GeAsS (space group Pnna, No. 52), free holes | r2SCAN + SOC | maximum PF/τ at 300 K: 19 ×10¹⁰ W/(m K² s) | maximum PF/τ at 600 K: 26 ×10¹⁰ W/(m K² s) | maximum PF/τ at 900 K: 29 ×10¹⁰ W/(m K² s)
Al6(BO3)5F3 (space group P63/m, No. 176), free holes | HSE06 + SOC (remark: The holes are so heavy that they may hop rather than move in bands, which the calculation assumes) | maximum PF/τ at 300 K: 8.7 ×10¹⁰ W/(m K² s)